First-principles data

DFT-r2SCAN predicts that InZn2Pt [P6_3/mmc] has an average imaginary part of the interband relative permittivity (800–2500 nm) of 18.